{"compound": "O6TaVZn", "space_group": "#8", "method": "r2SCAN-L", "cell volume V (Z = 2) [Å³]": 210.8}
{"compound": "Cd2S3SeSn2", "space_group": "#8", "method": "N12", "cell volume V [Å³]": 394.5, "number of atoms in the cell": 16}